DFT results

Formula & Symmetry & Method & Result \\
\hline
hexagonal scandium tin arsenide Sc$_{10}$Sn$_3$As$_3$ & P$\bar{6}$2m & DFT (r2SCAN) & average QTAIM charge of Sc 1.29 e; average QTAIM charge of Sn -2.24 e; average QTAIM charge of As -2.07 e \\
tetragonal Nb-Ir-Al compound NbIr$_3$Al$_2$ & P4/mmm & DFT (r2SCAN) & average QTAIM charge of Nb 1.31 e; average QTAIM charge of Ir -1.96 e; average QTAIM charge of Al 2.28 e \\
monoclinic C$_{14}$H$_{21}$NO & P2$_1$ & r2SCAN+rVV10 & average QTAIM charge of C 0.15 e; average QTAIM charge of H 0.01 e; average QTAIM charge of O -1.21 e; average QTAIM charge of N -1.06 e \\
monoclinic dichromium nitride (Cr$_2$N) & P2$_1$/c & DFT (r2SCAN) & average QTAIM charge of Cr 0.82 e; average QTAIM charge of N -1.65 e \\
NaAm(CO3)2 & Pmc21 & DFT (r2SCAN) & average QTAIM charge of Na 0.90 e; average QTAIM charge of Am 2.21 e; average QTAIM charge of C 2.36 e; average QTAIM charge of O -1.31 e \\
orthorhombic Mg-Zn-Ga compound Mg$_8$Zn$_2$Ga$_3$ & Cmmm & DFT (r2SCAN) & average QTAIM charge of Mg 1.44 e; average QTAIM charge of Zn -2.58 e; average QTAIM charge of Ga -2.11 e \\
tetragonal barium titanium arsenide BaTi$_2$As$_2$ & I4/mmm & DFT (r2SCAN) & average QTAIM charge of Ba 1.32 e; average QTAIM charge of Ti 1.15 e; average QTAIM charge of As -1.81 e \\
hexagonal O9 Pa1 Rb2 Si3 & P6$_3$/m & DFT (r2SCAN) & average QTAIM charge of Rb 0.89 e; average QTAIM charge of Pa 2.79 e; average QTAIM charge of Si 3.32 e; average QTAIM charge of O -1.61 e \\
triclinic C$_{34}$H$_{26}$O$_4$ & P$\bar{1}$ & r2SCAN+rVV10 & average QTAIM charge of C 0.10 e; average QTAIM charge of H 0.04 e; average QTAIM charge of O -1.14 e \\
orthorhombic Mg-Pd-In compound Mg$_6$PdIn$_5$ & Cmmm & DFT (r2SCAN) & average QTAIM charge of Mg 1.48 e; average QTAIM charge of Pd -1.97 e; average QTAIM charge of In -1.38 e \\
monoclinic strontium calcium manganese oxide Sr$_2$CaMnO$_6$ & Pm & r2SCAN+U & average QTAIM charge of Sr 1.62 e; average QTAIM charge of Ca 1.54 e; average QTAIM charge of Mn 2.01 e; average QTAIM charge of O -1.13 e \\
trigonal lead indium vanadium chloride PbInVCl$_6$ & P312 & r2SCAN+U+rVV10 & average QTAIM charge of Pb 1.35 e; average QTAIM charge of In 0.86 e; average QTAIM charge of V 1.78 e; average QTAIM charge of Cl -0.66 e \\
orthorhombic cesium lithium copper chloride CsLiCu$_2$Cl$_4$ & I222 & r2SCAN+rVV10 & average QTAIM charge of Cs 0.86 e; average QTAIM charge of Li 0.90 e; average QTAIM charge of Cu 0.54 e; average QTAIM charge of Cl -0.71 e \\
monoclinic Ge1 Na4 P4 Yb2 & Cc & DFT (r2SCAN) & average QTAIM charge of Na 0.81 e; average QTAIM charge of Yb 1.43 e; average QTAIM charge of Ge 0.53 e; average QTAIM charge of P -1.66 e \\
monoclinic Cl2 O6 Pb3 Se2 & C2/c & DFT (r2SCAN) & average QTAIM charge of Pb 1.47 e; average QTAIM charge of Se 2.03 e; average QTAIM charge of Cl -0.72 e; average QTAIM charge of O -1.17 e \\
cubic Ga2 La6 N1 O1 & Fm$\bar{3}$m & r2SCAN+rVV10 & average QTAIM charge of La 1.17 e; average QTAIM charge of Ga -1.83 e; average QTAIM charge of O -1.48 e; average QTAIM charge of N -1.86 e \\
Cs2TlCuF6 & I4/mmm & r2SCAN+U & average QTAIM charge of Cs 0.92 e; average QTAIM charge of Tl 1.35 e; average QTAIM charge of Cu 1.41 e; average QTAIM charge of F -0.76 e \\
orthorhombic trichloroethane (C$_2$H$_3$Cl$_3$) & Pnma & r2SCAN+rVV10 & average QTAIM charge of C 0.19 e; average QTAIM charge of H 0.07 e; average QTAIM charge of Cl -0.20 e \\
Ba2MnHfTe5 & Cmc21 & r2SCAN+rVV10 & average QTAIM charge of Ba 1.40 e; average QTAIM charge of Mn 0.91 e; average QTAIM charge of Hf 1.88 e; average QTAIM charge of Te -1.12 e \\
cubic Hf-Pd compound HfPd$_3$ & Pm$\bar{3}$m & DFT (r2SCAN) & average QTAIM charge of Hf 1.85 e; average QTAIM charge of Pd -0.62 e \\
rhombohedral Ga1 O3 Sb1 & R$\bar{3}$ & r2SCAN+rVV10 & average QTAIM charge of Ga 2.04 e; average QTAIM charge of Sb 1.90 e; average QTAIM charge of O -1.31 e \\
Cs3Rb2OsO6 & C2/m & DFT (r2SCAN) & average QTAIM charge of Cs 0.83 e; average QTAIM charge of Rb 0.84 e; average QTAIM charge of Os 2.71 e; average QTAIM charge of O -1.15 e \\
tetragonal barium actinium manganese oxide BaAc$_2$Mn$_2$O$_7$ & I4/mmm & r2SCAN+U & average QTAIM charge of Ba 1.58 e; average QTAIM charge of Mn 1.76 e; average QTAIM charge of Ac 2.23 e; average QTAIM charge of O -1.36 e \\
celsian-type BaAl$_2$Ge$_2$O$_8$ & - & DFT (r2SCAN) & average QTAIM charge of Ba 1.70 e; average QTAIM charge of Al 2.57 e; average QTAIM charge of Ge 2.52 e; average QTAIM charge of O -1.49 e \\
hexagonal iridium boride Ir$_5$B$_4$ & P6$_3$/mmc & DFT (r2SCAN) & average QTAIM charge of Ir -0.23 e; average QTAIM charge of B 0.29 e \\
trigonal rubidium calcium mercury fluoride Rb$_3$CaHg$_2$F$_9$ & P$\bar{3}$m1 & DFT (r2SCAN) & average QTAIM charge of Rb 0.92 e; average QTAIM charge of Ca 1.66 e; average QTAIM charge of Hg 1.31 e; average QTAIM charge of F -0.78 e \\
rhombohedral nickel selenide Ni$_3$Se$_8$ & R$\bar{3}$ & DFT (r2SCAN) & average QTAIM charge of Ni 0.58 e; average QTAIM charge of Se -0.22 e \\
hexagonal Sr-Pt-Zn compound SrPt$_2$Zn$_3$ & P6/mmm & DFT (r2SCAN) & average QTAIM charge of Sr 1.40 e; average QTAIM charge of Pt -1.13 e; average QTAIM charge of Zn 0.29 e \\
Heusler Ni$_2$ZrGa & Fm$\bar{3}$m & DFT (r2SCAN) & average QTAIM charge of Ni -0.72 e; average QTAIM charge of Zr 1.54 e; average QTAIM charge of Ga -0.11 e \\
triclinic copper osmium fluoride CuOs$_2$F$_{12}$ & P$\bar{1}$ & r2SCAN+U+rVV10 & average QTAIM charge of Cu 1.49 e; average QTAIM charge of Os 2.76 e; average QTAIM charge of F -0.58 e \\
orthorhombic Cr1 Ni3 S2 Se2 & Cmm2 & DFT (r2SCAN) & average QTAIM charge of Ni 0.43 e; average QTAIM charge of Cr 1.07 e; average QTAIM charge of Se -0.49 e; average QTAIM charge of S -0.69 e \\
monoclinic calcium neptunium nitride Ca$_5$NpN$_5$ & C2/m & DFT (r2SCAN) & average QTAIM charge of Ca 1.39 e; average QTAIM charge of Np 2.25 e; average QTAIM charge of N -1.74 e \\